First-principles data

1. Bi₃O₂Se₃ (I4/mmm): r2SCAN + spin-orbit coupling (remark: The undoped crystal's own electrons and holes change the coefficient by 10 μV/K or more up to 10¹⁹ per cm³ at 300 K, up to 10²⁰ at 600 K and up to 10²⁰ at 900 K, and the second set's often at heavier doping and lower temperature too. Those values, of which some even have their sign reversed, hang on the gap, and on giving electrons and holes the same relaxation time. r2SCAN usually makes a gap too narrow) intrinsic a-axis thermopower at 300 K -247 μV/K, intrinsic a-axis thermopower at 600 K -143 μV/K, intrinsic a-axis thermopower at 900 K -106 μV/K
2. Nb2S9 (P-1): r2SCAN + spin-orbit coupling (remark: The undoped crystal's own electrons and holes change the coefficient by 10 μV/K or more up to 10¹⁸ per cm³ at 900 K, and the second set's often at heavier doping and lower temperature too. Those values hang on the gap, and on giving electrons and holes the same relaxation time. r2SCAN usually makes a gap too narrow. HSE06 gives these bands a gap of 2.04 eV) intrinsic thermopower at 600 K -471 μV/K, intrinsic thermopower at 900 K -331 μV/K
3. CdInSbS (R3m): HSE06 + spin-orbit coupling intrinsic thermopower at 300 K 7 μV/K, intrinsic thermopower at 600 K 9 μV/K, intrinsic thermopower at 900 K -2 μV/K
4. SnSbBS₄ (P2₁): r2SCAN + spin-orbit coupling intrinsic thermopower at 900 K -411 μV/K
5. InAl2Sb3 (Cc): HSE06 + spin-orbit coupling intrinsic thermopower at 900 K -241 μV/K
6. tungsten dinitride (Fd3̄m): HSE06 + spin-orbit coupling intrinsic thermopower at 900 K -188 μV/K
7. kesterite Cu₂BeSnSe₄: HSE06 + spin-orbit coupling intrinsic a-axis thermopower at 600 K -604 μV/K, intrinsic a-axis thermopower at 900 K -376 μV/K, Seebeck coefficient S_c of the undoped material at 600 K -447 μV/K, Seebeck coefficient S_c of the undoped material at 900 K -187 μV/K
8. monoclinic cobalt diarsenide: HSE06 + spin-orbit coupling intrinsic thermopower at 300 K 108 μV/K, intrinsic thermopower at 600 K 50 μV/K, intrinsic thermopower at 900 K 27 μV/K